Computed values

## C$_{2}$H$_{5}$ClZn [No. 61]
r2SCAN+rVV10 results
E above hull: 103 meV atom⁻¹
cohesive energy: 3.66 eV/atom
mass density: 2.24 g/cc

## LaAuS$_{2}$ [No. 12], (010) slab, thickness t = 9.2 Å
HSE03 results
calculated energy band gap: 2.4 eV

## Mn$_{3}$O$_{2}$F$_{4}$ [No. 31]
r2SCAN+U results
electron effective mass: 1.40 mₑ

## Ca2BiNbO6 [Cmc21]
r2SCAN meta-GGA results
remark: signs depend on the cell's orientation
ionic contribution to the clamped EO tensor element r$_{23}$: 1.72 pm/V
ionic contribution to the clamped EO tensor element r$_{13}$: 1.26 pm/V
ionic contribution to the clamped EO tensor element r$_{33}$: -0.83 pm/V
ionic contribution to the clamped EO tensor element r$_{42}$: 0.57 pm/V
ionic contribution to the clamped EO tensor element r$_{51}$: -0.07 pm/V

## CaZrAs$_{2}$ [No. 160]
r2SCAN meta-GGA results
atomic volume: 24 Å³/atom

## a-WO$_{3}$, $\mathrm{As_{W}}$, mean over sites, Fermi level at the valence band's top, against black As and bcc W
r2SCAN meta-GGA results
remark: the same calculation in HSE06 failed its lab check; a learned potential made the glass
E$_{f}$ (q = 0): 5.95 eV
E$_{f}$ (q = -1): 6.36 eV
E$_{f}$ (q = -2): 9.12 eV
E$_{f}$ (q = -3): 11.13 eV

## Rb$_{3}$Y$_{2}$PuO$_{6}$ [No. 12]
r2SCAN meta-GGA results
modulus of the Pu atomic spin moment with SO coupling: 4.21 μ_B

## LaZrSi [P4/nmm]
PET-OMAD-S (machine-learned potential) results
lowest optical-branch frequency at the BZ center (negative for an imaginary mode): 88.25 cm^-1